Computed values

r2SCAN+rVV10 shifted to the HSE06 gap predicts that CsNdHgTe3 (Cmcm) has a refractive index at long wavelengths of 2.69, an electronic permittivity of 7.25, a refractive index at 589 nm of 3.19, a birefringence at long wavelengths of 0.231, a birefringence at 589 nm of 0.371 and an onset of direct absorption at 1 per μm of 1.88 eV. DFT (r2SCAN) predicts that Zr₃Ni₄Bi₂Sb₂ (#121) (temp. 600 K) has a lattice thermal conductivity within one 100 nm grain (a) of 2.2 W/(m K), a lattice thermal conductivity within one 100 nm grain (b) of 2.2 W/(m K) and a lattice thermal conductivity within one 100 nm grain (c) of 1.9 W/(m K). DFT (r2SCAN) predicts that Mg₄Rh₃Pt (#139) has a unscreened plasma energy of free electrons of 6.48 eV, a least unscreened plasma energy over polarisations of 6.19 eV, a lowest plasmon of 15.25 eV, a plasmonic quality −ε1/ε2 at 633 nm of 0.54, a sunlight absorbed by an opaque piece of 32 % and a daylight through a 10 nm film of 31 %. DFT (r2SCAN) gives CdTiSeO6 (P312) a lowest optical phonon at the zone centre (negative if imaginary) of 74.83 cm⁻¹.